DFT results

[r2SCAN with HSE06 band edges] BaMgAsF (P4/nmm), F on As's site (remark: further charges may be stable): zero-phonon line energy E_ZPL for capture of an electron by the defect with charge +2 = 1.27 eV, Franck–Condon shift for electron capture at charge +2 = 0.91 eV, average phonon energy for electron capture in charge state +2 = 17 meV, Huang–Rhys factor (lower bound) for electron capture in the +2 charge state = 55.1, configuration-coordinate crossing-point barrier for electron capture by the +2 charge state = 0.03 eV
[DFT-r2SCAN] Mg6GaSn2 (Immm): Bader volume averaged over Mg sites = 8.3 Å3, Bader volume averaged over Ga sites = 53.8 Å3, Bader volume averaged over Sn sites = 59.0 Å3
[DFT-r2SCAN] NiAuBi2 (P-3m1): plasma frequency ω_p = 5.64 eV, square root of the mean-square Fermi velocity = 7.92 ×10⁵ m/s, ρ_0 × λ = 12.8 ×10⁻¹⁶ Ω m², ω_p,min = 4.42 eV, Drude plasma energy (maximum over directions) = 6.15 eV, resistivity × MFP along the best axis = 11.0 ×10⁻¹⁶ Ω m²
[DFT-r2SCAN] HfRhAl5 (P4/mmm): ⟨q_Bader⟩(Hf) = 0.90 e, ⟨q_Bader⟩(Rh) = -4.30 e, ⟨q_Bader⟩(Al) = 0.68 e
[DFT-r2SCAN] TiNb3Al2C2 (P3m1): theoretical density = 5.84 g/cc, energy relative to competing phases = 5 meV per atom, DOS at E_F = 0.38 per eV per atom
[DFT-r2SCAN] SrCaSi4O10 (P1): theoretical density = 4.004 g/cc, mean NN distance = 1.745 Å, lattice parameter along the a axis = 5.334 Å, cell length b = 5.340 Å, c-axis lattice parameter = 6.584 Å, mean radius of the first coordination shell around the silicon site = 1.742 Å
[DFT-r2SCAN] Ta2ON2 (Cmc2_1): net magnetic moment μ = 0.00 μ_B/atom
[r2SCAN+rVV10] amorphous Si91B9 oxynitride with 51% N (remark: a learned potential made the glass): density (d) = 2.568 g/cc, E-modulus = 142.038 GPa, average coordination number of the cations = 3.863, bond length averaged over all bonds = 1.675 Å, per-atom formation energy = -1.827 eV per atom
[DFT-r2SCAN] NiIr2S4 (Fd-3m): Fermi-level DOS including spin-orbit effects = 0.46 per eV per atom, cohesive energy including spin-orbit coupling = 4.64 eV per atom
[HSE06+SOC] CdAl4Sb4S (R3m): intrinsic a-axis conductivity per unit relaxation time (σ_a/τ) at T = 600 K = 4e-05 ×10¹⁸ per Ω m s, intrinsic a-axis conductivity per unit relaxation time (σ_a/τ) at T = 900 K = 0.0028 ×10¹⁸ per Ω m s, relaxation-time-normalized electrical conductivity of the undoped crystal parallel to the c axis at 600 K = 2.9e-05 ×10¹⁸ per Ω m s, relaxation-time-normalized electrical conductivity of the undoped crystal parallel to the c axis at 900 K = 0.0019 ×10¹⁸ per Ω m s
[r2SCAN+rVV10] SrSc2Se4 (P2/m): Bader volume averaged over Sr sites = 19.4 Å3, Bader volume averaged over Sc sites = 10.7 Å3, Bader volume averaged over Se sites = 36.4 Å3
[DFT-r2SCAN] MgInAlF6 (2-1-14) (P312), MgInAlF6 termination above MgInAlF6, from the bulk band edges: surface electron affinity (EA) = 2.55 eV